DFT results

magnesium orthogermanate in I$\bar{4}$2d / MACE-MPA-0 (machine-learned potential) / formation energy from the elements -2.4 eV per atom
Fr$_{2}$Cu$_{2}$TiTe$_{4}$ in C222 / GGA-PBEsol / hole effective mass (harmonic mean over directions) 0.839 mₑ / modulus of rigidity (Hill average) 16.60 GPa / Hill Young's modulus E$_{H}$ 41.26 GPa / Poisson's ratio (Voigt–Reuss–Hill average) 0.243 / longitudinal sound speed in the polycrystalline material 2.732 km/s / transverse acoustic velocity v$_{T}$ in polycrystalline form 1.592 km/s
NiAlW$_{2}$O$_{8}$ in P1 / r²SCAN+U / B$_{0}$ 205 GPa
YMo$_{2}$N$_{3}$ in Cmmm / r²SCAN / formation energy from the elements -0.8 eV per atom